At the r2SCAN+rVV10 with HSE06 band edges level, zircon-type ZrSiO4 (100)/tetragonal InGaSb2 (001) [zincblende (100)] shows a valence offset (film less substrate) of -5.43 eV and a conduction offset (film less substrate) of 0.952 eV.
According to r2SCAN+rVV10 with HSE06 band edges, Pna21 BeSiN2(100) on C2/m Ga2O3(100) has a valence offset (film less substrate) of 1.32 eV and a conduction offset (film less substrate) of 3.66 eV.
At the r2SCAN+rVV10 with HSE06 band edges level, zircon-type CaCrO4 (110)/orthorhombic InVO4 (011) shows a valence offset (film less substrate) of 0.0388 eV and a conduction offset (film less substrate) of -1.05 eV.
At the r2SCAN+rVV10 with HSE06 band edges level, Fm-3m CaSe(100) on C2/m Ga2O3(100) shows a valence offset (film less substrate) of 3.22 eV and a conduction offset (film less substrate) of 1.90 eV.
At the r2SCAN+rVV10 with HSE06 band edges level, cubic SrTiO3 (100)/rhombohedral NaInS2 (10-14) shows a valence offset (film less substrate) of -0.802 eV and a conduction offset (film less substrate) of -0.271 eV.
According to r2SCAN+rVV10 with HSE06 band edges, cubic ZnSe (110)/tetragonal Sm2O2Te (103) (remark: 4f levels left out) has a valence offset (film less substrate) of -0.352 eV and a conduction offset (film less substrate) of -0.0355 eV.
At the r2SCAN+rVV10 with HSE06 band edges level, rhombohedral RbIO3 (11-20)/orthorhombic Bi2S3 (100) shows a valence offset (film less substrate) of -0.692 eV.
At the r2SCAN+rVV10 with HSE06 band edges level, tetragonal CuAlS2 (110)/tetragonal CuGaS2 (110) shows a valence offset (film less substrate) of -0.300 eV and a conduction offset (film less substrate) of 0.652 eV.
According to r2SCAN+rVV10 with HSE06 band edges, I-42m Cu2ZnGeS4(001) on Pmc21 AlGaN2(100) [wurtzite (11-20)] has a valence offset (film less substrate) of 0.77 eV and a conduction offset (film less substrate) of -1.96 eV.
According to r2SCAN+rVV10 with HSE06 band edges, TiO2 (100) [P42/mnm]/cubic Gd2O3 (110) (remark: 4f levels left out) has a valence offset (film less substrate) of 0.114 eV and a conduction offset (film less substrate) of -1.90 eV.
At the r2SCAN+rVV10 with HSE06 band edges level, cubic GaAs (110)/tetragonal MnF2 (100) shows a valence offset (film less substrate) of 2.16 eV and a conduction offset (film less substrate) of -1.35 eV.
At the r2SCAN+rVV10 with HSE06 band edges level, P63/mmc LaSeF(10-10) on Fd-3m Si(110) shows a valence offset (film less substrate) of -1.28 eV and a conduction offset (film less substrate) of 0.05 eV.